* NbGe [P2_13, No. 198]: r2SCAN meta-GGA permittivity at 633 nm (ε1) 4.2, permittivity at 633 nm (ε2) 22
* Li2NiH6 [Fm-3m, No. 225]: HSE06 hybrid DFT computed band gap 3.27 eV
* BaInGa [P4/nmm, No. 129]: r2SCAN meta-GGA quadrupole coupling size (In) 182 MHz, highest NQR line (In) 30.3 MHz, field gradient Vzz (Ga) -0.66 ×10²¹ V/m², field gradient's asymmetry (Ga) 0.00, quadrupole coupling size (Ga) 2.73 MHz, highest NQR line (Ga) 1.37 MHz
* KLi6TaO6 [R-3m]: r2SCAN meta-GGA isochoric specific heat at 298 K 0.702 J/(g K)
* titanium monosilicide (001) (Pnma)/zinc telluride (110) (F-43m) stack: r2SCAN+rVV10 (remark: this method failed a lab check: work of separation) work of separation 0.942 J/m²
* BaMg2(AsO4)2 [R-3, No. 148], at 300 K: r2SCAN meta-GGA lattice thermal conductivity 3.4 W/(m K), isotopically pure lattice thermal conductivity 3.4 W/(m K), lattice thermal conductivity in 100 nm grains 2.7 W/(m K), lattice thermal diffusivity 1.4 mm²/s, isochoric heat capacity 2.32 MJ/(m³ K), heat capacity weighted anharmonic linewidth percent of frequency 2.2
* SrCaCuO3 [C2/m, No. 12]: r2SCAN meta-GGA electron density of states mass 4.9 m_e, effective density of conduction states at 300 K 2.7e+20 per cm³, distance to the next conduction band of its spin 0.02 eV, hole mass 0.82 m_e, hole density of states mass 3.4 m_e, effective density of valence states at 300 K 1.6e+20 per cm³
* YMg3N3 [R3m, No. 160]: r2SCAN meta-GGA net moment 0.00 μB/atom
* InAsTe3 [P21/m]: r2SCAN+rVV10 (remark: without LO-TO splitting) top optical phonon 196 cm-1
* Ba2Au6GaBi [C2/m, No. 12]: r2SCAN meta-GGA reflectance (450 nm) 54 %, reflectance (550 nm) 57 %, reflectance (633 nm) 60 %, reflectance (650 nm) 61 %
* Ta2VMn3 [P-3m1, No. 164]: G0W0 from r2SCAN lifetime of electrons at 2 eV by G0W0 10.6 fs, inelastic mean free path of electrons at 2 eV by G0W0 2.4 nm, inelastic mean free path of electrons at 5 eV by G0W0 0.8 nm, lifetime of holes at 2 eV by G0W0 8.1 fs, inelastic mean free path of holes at 2 eV by G0W0 2.1 nm
* beta-BaHf(PO4)2, F_O defect, site 2d at 1/3 2/3 0.06, in the growth that favours it most: r2SCAN with HSE06 band edges (remark: The perfect crystal gains by a distortion that a defect or a carrier set off in another calculation, so it is probably unstable at 0 K, and these numbers are for the undistorted form) formation energy with Fermi level at valence band top (charge +1) -3.08 eV, formation energy with Fermi level at valence band top (charge -1) 5.89 eV
* CoPd4Ga3 [Pbam, No. 55], double counting: fixed, bands: pbesol, kelvin: 600: PBEsol+DMFT at 600 K with a fixed double counting magnetic ions' share of the states at the poorer edge of the gap by DMFT, taken as 0 if there is no gap or a wide band sets it 0.00 %
* BaCa2F8 [C2/m, No. 12]: r2SCAN meta-GGA energy of formation -3.38 eV/atom
* monoclinic HfO2 [P21/c]: r2SCAN meta-GGA energy of formation -3.84 eV/atom; vs experimental value: formation enthalpy -1117.6 kJ/mol (monoclinic, 298 K, combustion calorimetry)
* molybdenum dioxide (10-1) (P2_1/c)/strontium metatantalate (100) (Pnma) stack: r2SCAN+rVV10 (remark: this method failed a lab check: work of separation) work of separation 1.19 J/m²
* NaGd(NH2)4 [C2/c, No. 15]: r2SCAN meta-GGA hole mass (normal to the bc plane) 4.3 m_e, hole mass (along c) 9.8 m_e, hole mass (along b) 10 m_e
* TaNb12Bi3 [Pmmm, No. 47]: r2SCAN meta-GGA electrons per atom (filled shells, Bi 6p) 3.3, band centre from the Fermi level (filled shells, Bi 6p) -4.18 eV
* LaY7O12 [I212121]: r2SCAN meta-GGA electron mass (along a) 0.60 m_e, electron mass (along c) 0.63 m_e, electron mass (along b) 0.63 m_e
* zinc monoarsenide [Cm, No. 8]: r2SCAN meta-GGA states at the Fermi level per eV per atom of its element (Zn 3d) 0.005, states at the Fermi level per eV per atom of its element (As 4s) 0.005, states at the Fermi level per eV per atom of its element (As 4p) 0.16
* Sc2Se [Pnma]: r2SCAN meta-GGA net moment 0.14 μB/atom
* RhAu3Zn7 [Cmcm]: r2SCAN meta-GGA reflectance (450 nm) 63 %, reflectance (550 nm) 66 %, reflectance (633 nm) 71 %, reflectance (650 nm) 72 %
* Ta2CrMn2V [C2/m, No. 12]: PET-OMat-S (machine-learned potential) shear modulus (Hill average) 73.65 GPa, Young's modulus (Hill average) 198.1 GPa, Poisson's ratio (Hill average) 0.345, longitudinal speed of sound in a polycrystal 5.199 km/s, transverse speed of sound in a polycrystal 2.530 km/s, elastic Debye temperature 352.6 K
* ErCuPb [P6_3mc, No. 186]: r2SCAN meta-GGA volume 21.8 Å³/atom